Simulation summary

We ran r2SCAN+rVV10 on monoclinic Sn3TeSe3 (P21/m) and found that its elastic constant (C44) is 11.1 GPa, its elastic constant (C55) is 8.3 GPa, its elastic constant (C66) is 21.8 GPa, its elastic constant (C15) is 2.2 GPa, its elastic constant (C25) is 1.8 GPa and its elastic constant (C35) is 6.4 GPa. When hexagonal Ti6NiTe2 (P-62m) is calculated with r2SCAN, the elastic constant (C11) is 227 GPa, the elastic constant (C12) is 98.6 GPa, the elastic constant (C13) is 77.5 GPa, the elastic constant (C33) is 202 GPa and the elastic constant (C44) is 73.5 GPa. We ran r2SCAN on rhombohedral La2Zn17 (R-3m) and found that its elastic constant (C11) is 168 GPa, its elastic constant (C12) is 55.2 GPa, its elastic constant (C13) is 41.1 GPa, its elastic constant (C33) is 177 GPa, its elastic constant (C44) is 58.8 GPa and its elastic constant (C14) is -1.1 GPa. When n-decane (C10H22) is calculated with r2SCAN+rVV10, the elastic constant (C24) is 1.1 GPa, the elastic constant (C25) is 0.6 GPa, the elastic constant (C26) is -0.8 GPa, the elastic constant (C34) is -5.6 GPa, the elastic constant (C35) is 4.1 GPa and the elastic constant (C36) is -0.8 GPa. When tetragonal Pd2Pt2SeS3 (P-4m2) is calculated with r2SCAN, the elastic constant (C11) is 174 GPa, the elastic constant (C12) is 49.6 GPa, the elastic constant (C13) is 108 GPa, the elastic constant (C33) is 266 GPa, the elastic constant (C44) is 15.6 GPa and the elastic constant (C66) is 9.0 GPa. When ZnMnSe2 (P3m1) is calculated with r2SCAN and PBEsol+U, the elastic constant (C11) is 84.4 GPa, the elastic constant (C12) is 43.2 GPa, the elastic constant (C13) is 40.3 GPa, the elastic constant (C33) is 107 GPa, the elastic constant (C44) is 17.1 GPa and the elastic constant (C14) is -0.2 GPa. We ran r2SCAN+rVV10 on triclinic C14H24F4N4Ti (P-1) and found that its elastic constant (C44) is 4.7 GPa, its elastic constant (C55) is 4.4 GPa, its elastic constant (C66) is 14.0 GPa, its elastic constant (C14) is -0.6 GPa, its elastic constant (C15) is 1.2 GPa and its elastic constant (C16) is -0.8 GPa. We ran r2SCAN on triclinic SrRuF6 (P-1) and found that its elastic constant (C24) is 6.0 GPa, its elastic constant (C25) is 5.5 GPa, its elastic constant (C26) is 1.2 GPa, its elastic constant (C34) is 4.2 GPa, its elastic constant (C35) is 4.1 GPa and its elastic constant (C36) is 4.3 GPa. When monoclinic MgFeO(PO4) (Cc) is calculated with r2SCAN+U, the elastic constant (C44) is 66.7 GPa, the elastic constant (C55) is 67.3 GPa, the elastic constant (C66) is 62.3 GPa, the elastic constant (C15) is 22.9 GPa, the elastic constant (C25) is -9.9 GPa and the elastic constant (C35) is -17.6 GPa. When orthorhombic BaGd2S4 (Pnma) is calculated with r2SCAN+rVV10, the elastic constant (C11) is 83.8 GPa, the elastic constant (C12) is 37.6 GPa, the elastic constant (C13) is 36.0 GPa, the elastic constant (C22) is 122 GPa, the elastic constant (C23) is 49.8 GPa and the elastic constant (C33) is 110 GPa. When tetragonal TiV2Si2 (P4/mbm) is calculated with r2SCAN, the elastic constant (C11) is 372 GPa, the elastic constant (C12) is 109 GPa, the elastic constant (C13) is 105 GPa, the elastic constant (C33) is 298 GPa, the elastic constant (C44) is 132 GPa and the elastic constant (C66) is 132 GPa. When monoclinic thallium tetrachloroaurate (C2/c) is calculated with r2SCAN+rVV10, the elastic constant (C11) is 29.2 GPa, the elastic constant (C12) is 14.2 GPa, the elastic constant (C13) is 14.7 GPa, the elastic constant (C22) is 25.0 GPa, the elastic constant (C23) is 16.8 GPa and the elastic constant (C33) is 26.8 GPa. When monoclinic C12H19Cl3O2 (P21) is calculated with r2SCAN+rVV10, the elastic constant (C46) is 0.1 GPa. When monoclinic YSc3O6 (P21/m) is calculated with r2SCAN, the elastic constant (C44) is 91.5 GPa, the elastic constant (C55) is 96.7 GPa, the elastic constant (C66) is 57.9 GPa, the elastic constant (C15) is 14.5 GPa, the elastic constant (C25) is -9.0 GPa and the elastic constant (C35) is -16.4 GPa. We ran r2SCAN+rVV10 on triclinic C22H34MnN6O12 (P-1) and found that its elastic constant (C24) is 5.5 GPa, its elastic constant (C25) is 1.2 GPa, its elastic constant (C26) is 1.4 GPa, its elastic constant (C34) is 0.0 GPa, its elastic constant (C35) is -3.4 GPa and its elastic constant (C36) is 3.0 GPa. We ran r2SCAN on orthorhombic V12AuSi3 (Pmmm) and found that its elastic constant (C11) is 279 GPa, its elastic constant (C12) is 125 GPa, its elastic constant (C13) is 114 GPa, its elastic constant (C22) is 325 GPa, its elastic constant (C23) is 118 GPa and its elastic constant (C33) is 292 GPa.